Calculations on barium yttrium oxide (Ba2Y2O5) [#123] with r²SCAN + spin-orbit coupling yield a valence spin splitting of 0.00 meV, a valence spin splitting coefficient α of 0.00 eV Å, a conduction spin splitting of 0.00 meV and a conduction spin splitting coefficient α of 0.00 eV Å.

Calculations on cesium lead oxide (Cs2Pb2O3) [#199] with r²SCAN + spin-orbit coupling yield a valence spin splitting of 0.00 meV, a conduction spin splitting of 4 meV and a conduction spin splitting coefficient α of 0.21 eV Å.

With r²SCAN + spin-orbit coupling, we obtain for AgZnF5 [C2/c] a valence spin splitting of 0.00 meV, a valence spin splitting coefficient α of 0.00 eV Å, a conduction spin splitting of 0.00 meV and a conduction spin splitting coefficient α of 0.00 eV Å.

With r²SCAN + spin-orbit coupling, we obtain for lead scandium sulfide (PbSc2S4) [#62] a valence spin splitting of 0.00 meV, a valence spin splitting coefficient α of 0.00 eV Å, a conduction spin splitting of 0.00 meV and a conduction spin splitting coefficient α of 0.00 eV Å.

With r²SCAN + spin-orbit coupling, we obtain for C2H4BrN3 [P21/c] a valence spin splitting of 0.00 meV, a valence spin splitting coefficient α of 0.00 eV Å, a conduction spin splitting of 0.00 meV and a conduction spin splitting coefficient α of 0.00 eV Å.

Calculations on Cs2SnI5Br [#107] with r²SCAN + spin-orbit coupling yield a valence spin splitting of 0.00 meV, a valence spin splitting coefficient α of 0.08 eV Å, a conduction spin splitting of 0.00 meV and a conduction spin splitting coefficient α of 0.24 eV Å.

Calculations on potassium strontium yttrium chloride (KSrYCl6) [#163] with r²SCAN + spin-orbit coupling yield a valence spin splitting of 0.00 meV, a valence spin splitting coefficient α of 0.00 eV Å, a conduction spin splitting of 0.00 meV and a conduction spin splitting coefficient α of 0.00 eV Å.

With r²SCAN + spin-orbit coupling, we obtain for CaSiF6 [#148] a valence spin splitting of 0.00 meV, a valence spin splitting coefficient α of 0.00 eV Å, a conduction spin splitting of 0.00 meV and a conduction spin splitting coefficient α of 0.00 eV Å.